{"formula": "B8 Mo2 Re1 W1", "sg": "Pm, #6", "xc": "GGA-PBEsol", "electronic DOS in a window of about ±0.4 eV centered on the Fermi energy [states/eV per atom]": 0.255, "energy of mixing ΔE_mix (reference states: MoWB4 and ReMoB4, both in space group R3m) [meV atom⁻¹]": -5.926}
{"formula": "Mn4 Ti1 Zr1", "sg": "F-43m, #216", "xc": "GGA-PBEsol", "electronic DOS in a window of about ±0.4 eV centered on the Fermi energy [states/eV per atom]": 1.255, "near-EF spin polarization [%]": 20.06, "Hill shear modulus [GPa]": 55.17, "E_VRH [GPa]": 152.2, "elastic constant C11 [GPa]": 275.7, "elastic constant C12 [GPa]": 178.5}
{"formula": "Pt2B", "sg": "Pnnm", "xc": "LDA+SOC", "electronic DOS in a window of about ±0.4 eV centered on the Fermi energy [states/eV per atom]": 0.334}
{"formula": "VMnS4", "sg": "P-1", "xc": "BEEF-vdW", "electronic DOS in a window of about ±0.4 eV centered on the Fermi energy [states/eV per atom]": 0.490, "near-EF spin polarization [%]": 45.95, "largest local spin magnetic moment μ_spin [μ_B]": 3.000}
{"formula": "Cu1 La4 O7", "sg": "C2/m, #12", "xc": "vdW-DF3-opt2", "electronic DOS in a window of about ±0.4 eV centered on the Fermi energy [states/eV per atom]": 0.063}
{"formula": "Co1 Mo1 Ni2 Si4 W1", "sg": "C2, #5", "xc": "rev-vdW-DF2", "electronic DOS in a window of about ±0.4 eV centered on the Fermi energy [states/eV per atom]": 0.509}
{"formula": "ScHfIrRh", "sg": "F-43m", "case": "Ag substituting for Rh, 1 in 8", "xc": "r²SCAN", "electronic DOS in a window of about ±0.4 eV centered on the Fermi energy [states/eV per atom]": 0.574}
{"formula": "Mn2 S8 Zr3", "sg": "C2/m, #12", "xc": "GGA-PBEsol", "electronic DOS in a window of about ±0.4 eV centered on the Fermi energy [states/eV per atom]": 0.293, "near-EF spin polarization [%]": 1.97, "largest local spin magnetic moment μ_spin [μ_B]": 3.849}
{"formula": "Mo2 N2 Ta1 W1", "sg": "P4mm, #99", "xc": "DFT-LDA", "electronic DOS in a window of about ±0.4 eV centered on the Fermi energy [states/eV per atom]": 0.347}
{"formula": "In5GaS8", "sg": "I-4", "case": "-2% uniaxial strain along [110]", "xc": "GGA-PBEsol", "electronic DOS in a window of about ±0.4 eV centered on the Fermi energy [states/eV per atom]": 0.209, "strain energy per atom [meV atom⁻¹]": -1.142, "σ (uniaxial, tension positive) [GPa]": 0.054}
{"formula": "Ca2CuO3", "sg": "Immm", "case": "Te substituting for Ca, 1 in 10", "xc": "r2SCAN+SOC", "electronic DOS in a window of about ±0.4 eV centered on the Fermi energy [states/eV per atom]": 0.219}
{"formula": "Hf2 Ru1", "sg": "P4/mmm, #123", "xc": "TASK", "electronic DOS in a window of about ±0.4 eV centered on the Fermi energy [states/eV per atom]": 0.610}